Computed values

r2SCAN with HSE06 band edges gives Sn vacancy in ZnSnAsP [I212121] a zero phonon line (electron capture at charge +2) of 0.91 eV, a relaxation energy (electron capture at charge +2) of 0.20 eV, an emission peak if radiative (electron capture at charge +2) of 0.71 eV and an emission width at 300 K (electron capture at charge +2) of 0.25 eV. r2SCAN+U+rVV10 predicts that RbTlCoBr4 [P21/m] has an electrons per atom (filled shells, Rb 4p) of 6.0, a band centre from the valence band top (filled shells, Rb 4p) of -9.36 eV, an electrons per atom (filled shells, Tl 6s) of 2.0, a band centre from the valence band top (filled shells, Tl 6s) of -3.26 eV, an electrons per atom (filled shells, Tl 6p) of 0.8 and an electrons per atom (filled shells, Co 3d) of 7.3. LDA gives PtIn2GeO6 [R3] (+1.2% uniaxial strain along [0001]) a calculated band gap of 0.00 eV. BEEF-vdW predicts that tetragonal Rh3Mn2Mg [P4/mmm, No. 123] (remark: doubtful: it includes the strain energy of another functional's geometry) has an energy of formation of -0.32 eV per atom. r2SCAN predicts that the orthorhombic AlEr2 (103) surface [Pnma, No. 62] has a surface energy of 1.29 J/m². r2SCAN+rVV10 predicts that orthorhombic NiYBaSe3 [Cmcm, No. 63] has a net moment of 0.00 μB per atom. r2SCAN gives trigonal Ga3Sc9O2 [P-3m1, No. 164] an electrons per atom (filled shells, O 2p) of 4.9 and a band centre from the Fermi level (filled shells, O 2p) of -7.10 eV. PET-MAD-S 1.6+D3(BJ) (machine-learned potential) predicts that rhombohedral BiNaSeTe [R3m, No. 160] has an elastic constant C44 of 21.93 GPa, a Poisson's ratio (Hill average) of 0.249, a longitudinal speed of sound in a polycrystal of 3.142 km/s, a transverse speed of sound in a polycrystal of 1.816 km/s and an elastic Debye temperature of 194.9 K. r2SCAN predicts that NaMn2Cr3S8 [R3m] has a magnetisation of 0.31 T. r2SCAN shifted to the HSE06 gap gives orthorhombic Hf4SrN6 [Cmcm, No. 63] a calculated onset above band gap of 0.13 eV, an onset of direct absorption at 10 per μm of 2.61 eV, a direct absorption at 589 nm of 3.7 per μm and an efficiency of an ideal solar cell 0.5 μm thick by direct absorption of 27.3 %. r2SCAN with HSE06 band edges predicts that a Ca-on-Ge antisite defect in orthorhombic CaGe2O5 (Wyckoff position 4h (0.11, 0.65, 0.5)) (remark: further charges may be stable) has a unpaired electrons (charge 0) of 0.00, a unpaired electrons (charge -1) of 1 and a unpaired electrons (charge -2) of 0.00. r2SCAN gives hexagonal Mn2Ti3Ge3 [P63/mcm, No. 193] a states at the Fermi level per eV per atom of its element (Ti 3d) of 0.56, a states at the Fermi level per eV per atom of its element (Mn 3d) of 0.42, a states at the Fermi level per eV per atom of its element (Ge 4s) of 0.006 and a states at the Fermi level per eV per atom of its element (Ge 4p) of 0.084. r2SCAN+rVV10 gives monoclinic CuRbTeBr6 [C2, No. 5] an energy above hull of 78 meV/atom, a cohesive energy of 2.53 eV/atom, a density of 4.06 g/cm³ and a formation energy with spin-orbit coupling of -0.708 eV/atom. r2SCAN gives AlGeS [Cmcm] a volume of 30.0 Å³ per atom. vdW-DF2 predicts that Re4Se5Te3 [P3m1] (remark: doubtful: it includes the strain energy of another functional's geometry) has an energy of formation of 0.32 eV per atom. r2SCAN+U predicts that tetragonal VMnMgF6 [P42nm, No. 102] has an other spins edge below the valence band top of 2.06 eV and an other spins edge above the conduction band bottom of 0.22 eV. r2SCAN predicts that cubic AlN (aluminum nitride) [F-43m, No. 216] has a Frohlich mass (hole) of 2.3 m_e and a Frohlich mass (electron) of 0.38 m_e. r2SCAN+rVV10 gives triclinic C10H10FeN4O10 [P-1, No. 2] a nearest neighbours (O–H) of 0.99 Å, a nearest neighbours (N–H) of 1.03 Å, a nearest neighbours (C–H) of 1.08 Å, a nearest neighbours (C–O) of 1.22 Å, a nearest neighbours (C–N) of 1.32 Å and a nearest neighbours (Fe–O) of 2.09 Å. HSE06 gives tetragonal Au5ScSi [P4/mmm, No. 123] (remark: doubtful: it includes the strain energy of another functional's geometry) an energy of formation of -0.29 eV per atom. r2SCAN+rVV10 predicts that monoclinic TlNa5Se4 [P21/m, No. 11] has a mean Bader charge (Na) of 0.84 e, a mean Bader charge (Tl) of 0.67 e and a mean Bader charge (Se) of -1.22 e. Experiment gives bulk La2Ti2O7 (P21) an optical gap of 4.0 eV. HISS gives the (110) face of monoclinic La2Ti2O7 (lanthanum dititanate) [C2/m, No. 12] (thickness t = 5.8 Å) a calculated smallest direct gap of 5.792 eV. HISS gives a neutral Ta-on-Mo antisite defect in orthorhombic MoTaS3Te [Imm2, No. 44] (24-atom supercell) (remark: doubtful: the cells may differ in a second way, such as a distortion that only some of them made, so their differences needn't come from the stated change) a density of states within about 0.4 eV of the Fermi level of 0.254 states/eV per atom. r2SCAN predicts that monoclinic Nb2NpO8 [C2/m, No. 12] has a sizes of spin moments (with spin-orbit coupling, Np) of 0.77 μB. r2SCAN gives Sr2InAl [Amm2] a colour CIELAB (L*) of 76, a colour CIELAB (a*) of 0.00, a colour CIELAB (b*) of -1 and a colour CIELAB (C*) of 1.